Crystal	Space group	Case	Theory	Result
TaTiRh4Al6	I4/mmm	-	GGA-PBEsol	volume per atom 14.1 Å3/atom
BaCa3Te4	P6_3/mmc	at T = 600 K	r2SCAN+rVV10	κ_L ∥ a (within one 100 nm grain) 1.4 W m⁻¹ K⁻¹; lattice contribution to the thermal conductivity along b within one grain of size 100 nm 1.4 W m⁻¹ K⁻¹; intragrain lattice thermal conductivity along c for a grain size of 100 nm 1.3 W m⁻¹ K⁻¹
TaNb5Mo6	C2/m	Nb-site Mn (site 3 of 3), 1-in-10 replacement	GGA-PBEsol	ΔE_sub 0.83 eV
HgPo	Pnnm	-	r2SCAN+rVV10	ΔE_f -0.03 eV/atom